First-principles data

r2SCAN+rVV10 gives tetragonal Ga₂AsP(112) [zincblende (110)]/SiC(110) [F4̄3m] an ideal work of separation of 2.34 J m⁻², a minimum interfacial distance of 1.98 Å and an interface dipole potential of -0.44 eV. r2SCAN+rVV10 gives monoclinic MnPS₃(001)/cubic ZrO₂(111) an ideal work of separation of 0.46 J m⁻², a minimum interfacial distance of 2.88 Å and an interface dipole potential of -0.57 eV. r2SCAN+rVV10 gives hexagonal Nb₂AlC(0001)/tetragonal Ga₂AsP(112) [zincblende (110)] (remark: this method failed a lab check: work of separation) an ideal work of separation of 3.28 J m⁻². r2SCAN+rVV10 gives Pnnm InS(100) on F-43m GaP(110) an ideal work of separation of 0.635 J m⁻², a minimum interfacial distance of 2.30 Å and an interface dipole potential of 0.227 eV. r2SCAN+rVV10 gives Ti-terminated PbTiO₃(100) (tetragonal perovskite type) covered by Cu(001) (remark: this method failed a lab check: a work of adhesion's change between two substrates) an ideal work of separation of 1.27 J m⁻², a work of adhesion (capped at twice the metal surface energy) of 1.27 J m⁻² and a contact angle of 112 deg. r2SCAN+rVV10 gives cubic MnSe(100)/cubic MnS(100) an ideal work of separation of 1.01 J m⁻², a minimum interfacial distance of 2.63 Å and an interface dipole potential of 0.303 eV. r2SCAN+rVV10 gives cubic Xe(110)/tetragonal CuInS₂(110) an ideal work of separation of 0.139 J m⁻², a minimum interfacial distance of 3.37 Å and an interface dipole potential of -0.503 eV. r2SCAN+rVV10 gives Pnma YFeO3(100) on P-43m Cu3TaS4(110) an ideal work of separation of 0.986 J m⁻², a minimum interfacial distance of 2.07 Å and an interface dipole potential of -0.173 eV. r2SCAN+rVV10 predicts that chalcopyrite-type CuPN₂(101)/cubic Si(100) has an ideal work of separation of 2.87 J m⁻², a minimum interfacial distance of 1.74 Å and an interface dipole potential of 0.161 eV. r2SCAN+rVV10 predicts that cubic RbBr(110)/monoclinic Cu₂SiSe₃(010) has an ideal work of separation of 0.27 J m⁻², a minimum interfacial distance of 2.31 Å and an interface dipole potential of -1.01 eV. r2SCAN+rVV10 predicts that tetragonal AlInAs₂(100) [zincblende (110)]/orthorhombic Sr₂PdO₃(001) has an ideal work of separation of 0.81 J m⁻², a minimum interfacial distance of 1.80 Å and an interface dipole potential of 2.79 eV. r2SCAN+rVV10 predicts that cubic RbCl(110)/cubic InP(110) has an ideal work of separation of 0.305 J m⁻², a minimum interfacial distance of 2.57 Å and an interface dipole potential of -1.55 eV. r2SCAN+rVV10 predicts that TiAl(101) on NiSi(011) (MnP structure) (remark: this method failed its lab check) has an ideal work of separation of 3.15 J m⁻², a work of adhesion (capped at twice the metal surface energy) of 3.15 J m⁻² and a contact angle of 57 deg. r2SCAN+rVV10 predicts that I4/mcm TiSb2(112) on P-31m Ta2N(11-2-1) has an ideal work of separation of 2.58 J m⁻², a minimum interfacial distance of 2.19 Å and a contact potential of 0.17 eV. r2SCAN+rVV10 predicts that face-centered cubic Au(111)/tetragonal TlInSe₂(110) (remark: this method failed a lab check: work of separation) has an ideal work of separation of 0.572 J m⁻². r2SCAN+rVV10 predicts that full-Heusler Co₂FeGa(100)/tetragonal TiAl(110) has an ideal work of separation of 5.84 J m⁻², a minimum interfacial distance of 2.45 Å and a contact potential of 0.0681 eV. r2SCAN+rVV10 predicts that ε-GaSe(0001)/hexagonal In₂Se₃(101̄0) has an ideal work of separation of 0.195 J m⁻², a minimum interfacial distance of 3.58 Å and an interface dipole potential of -0.164 eV. r2SCAN+rVV10 predicts that body-centered cubic Ta(100)/hexagonal InGaO₃(101̄2) (remark: this method failed a lab check: work of separation) has an ideal work of separation of 3.48 J m⁻². r2SCAN+rVV10 gives P21/c As2Se3(010) on P-4m2 CdZnTe2(112) [zincblende (110)] an ideal work of separation of 0.27 J m⁻², a minimum interfacial distance of 2.92 Å and an interface dipole potential of -0.32 eV. r2SCAN+rVV10 predicts that cubic TaC(100)/tetragonal Mo₂N(001), coincidence cell 2 has an ideal work of separation of 2.62 J m⁻², a minimum interfacial distance of 2.16 Å and a contact potential of -0.0343 eV. r2SCAN+rVV10 gives trigonal Si₃N₄(101̄0)/tetragonal Si₃Ge(112) [diamond structure (110)] an ideal work of separation of 2.61 J m⁻², a minimum interfacial distance of 1.72 Å and an interface dipole potential of -0.435 eV. r2SCAN+rVV10 predicts that chalcopyrite CuInTe₂(110)/cubic Mg₂Si(110) has an ideal work of separation of 1.35 J m⁻², a minimum interfacial distance of 2.34 Å and an interface dipole potential of 0.48 eV. r2SCAN+rVV10 gives SnO2-terminated BaSnO₃(001) (cubic perovskite type) covered by Pd(111) (remark: this method failed a lab check: a work of adhesion's change between two substrates) an ideal work of separation of 1.85 J m⁻², a work of adhesion (capped at twice the metal surface energy) of 1.85 J m⁻² and a contact angle of 91.1 deg. r2SCAN+rVV10 gives rhombohedral LaCuO₂(112̄0)/hexagonal MoTe₂(0001), coincidence cell 2 an ideal work of separation of 0.408 J m⁻², a minimum interfacial distance of 3.27 Å and an interface dipole potential of -0.502 eV.